First-principles data

crystal, space group, method, result
Ti2Co5AlB2, #127, r²SCAN, ρλ along the worst axis 41.2 ×10⁻¹⁶ Ω m²; spin polarization P of the electric current 63 %
Zr4CoCuP2, #6, r²SCAN, ρλ along the worst axis 56.1 ×10⁻¹⁶ Ω m²
Y3Pt4Si4, Immm, r²SCAN, ρλ along the worst axis 39.5 ×10⁻¹⁶ Ω m²
BaMnRuAs2, I-4m2, r²SCAN, ρλ along the worst axis 35.4 ×10⁻¹⁶ Ω m²; spin polarization P of the electric current 9 %